Simulation summary

LiLuTe$_2$ [P-3m1] | DFT-r2SCAN | volume of the unit cell 110.9 Å³ | number of formula units Z 1
CoO$_{10}$Ta$_3$Ti [P4$_2$nm] | DFT-r2SCAN | conventional cell volume (30 atoms) 340.2 Å³ | volume per atom 11.34 Å³
Ta$_7$V$_6$ [R-3m] | DFT-r2SCAN | unit cell volume (hexagonal axes) 624.0 Å³ | number of atoms in the cell 39 | volume per atom 16.00 Å³
TaMoSeTe3 [P-3m1] | rev-vdW-DF2 | volume of the conventional unit cell (Z = 2) 297.6 Å³
diaspore (AlHO$_2$) [Pnma] | MACE-MPA-0 (machine-learned potential) | conventional cell volume 121.8 Å³ | number of formula units Z 4
BiCrF$_8$ [C2/c] | r2SCAN+U | cell volume V (Z = 4) 722.4 Å³
BiClTe [P6$_3$mc] | HSE06+D3 | unit cell volume 187.0 Å³ | number of formula units Z 2
AuNi$_4$Zn$_5$ [P4/mmm] | DFT-r2SCAN | unit-cell volume (Z = 1) 124.2 Å³
Ge$_4$SSe$_2$Te [Cmmm] | PET-OMat-S (machine-learned potential) | unit cell volume 370.0 Å³ | number of formula units Z 2
AgAlSeTe [Pm] | DFT-r2SCAN | volume of the unit cell 223.5 Å³ | number of atoms in the cell 8 | volume per atom 27.93 Å³
AlGaNP [Pmm2] | SevenNet-0 (machine-learned potential) | conventional cell volume 62.90 Å³ | number of formula units Z 1
Al$_2$N$_4$W [P2$_1$/c] | DFT-r2SCAN | unit-cell volume 366.5 Å³ | number of formula units Z 4